compound & symmetry & system & method & result \\
\hline
tetragonal Si2BAs & I-42d & V_{As}⁰ center, As-rich & DFT-r2SCAN & unrelaxed E_form 3.74 eV \\
Nb2OsB2 & P4/mnc & neutral Os vacancy, Os-rich & DFT-r2SCAN & unrelaxed E_form 2.49 eV; Δμ_tot 0.0 Bohr magnetons \\